compound, space group, theory, result
InGa3P3Sb, R3m, r²SCAN+D4+SOC, volume of the conventional unit cell (hexagonal axes) 561.6 Å³; number of formula units Z 3
Ta2NbGe2, P4/mbm, vdW-DF2, unit cell volume (Z = 2) 179.6 Å³
monoclinic LiBeF₃, C2/c, r²SCAN+rVV10, cell volume (Z = 8) 352.0 Å³
trigonal CoCu₇In₄, P3̄m1, PET-OMat-S (machine-learned potential), unit cell volume 179.4 Å³; number of formula units Z 1
LiMoO2(PO4), Fddd, r²SCAN, unit-cell volume 2043 Å³; number of atoms in the cell 144; volume per atom 14.19 Å³
orthorhombic RuBiPb, Fdd2, PET-MAD-S 1.6 (machine-learned potential), unit-cell volume (48 atoms) 1158 Å³
triclinic BaAl₂GeSe₆, P1, HSEsol, cell volume (10 atoms) 261.9 Å³
LaZnTl, P63/mmc, r²SCAN+D3(BJ)-ATM, volume of the unit cell (Z = 2) 155.1 Å³; volume per atom 25.85 Å³
vulcanite CuTe, Pmmn, optB86b-vdW, unit cell volume 90.32 Å³; number of atoms in the cell 4
In3GaN4, P3m1, PBEsol, conventional cell volume (16 atoms) 231.4 Å³; volume per atom 14.47 Å³
monoclinic ZnWO₄, -, PET-MAD-S 1.6 (machine-learned potential), conventional cell volume (12 atoms) 131.1 Å³; volume per atom 10.93 Å³
CsInC2S6, R-3, PBEsol, "volume of the conventional unit cell (hexagonal axes, Z = 3) 773.8 Å³; volume per atom 25.79 Å³"
monoclinic Cs₃BaBr₅, C2/c, r²SCAN+rVV10, conventional cell volume 4724 Å³; number of atoms in the cell 108
Sc4Sb3S, Cmmm, vdW-DF3-opt2, conventional cell volume 367.8 Å³; number of atoms in the cell 16
trigonal Ni₃AuInBi, P3m1, r²SCAN+rVV10, unit cell volume 92.03 Å³; number of atoms in the cell 6; volume per atom 15.34 Å³
orthorhombic NbOBr₂, Imm2, r²SCAN+D4, unit cell volume (Z = 4) 395.8 Å³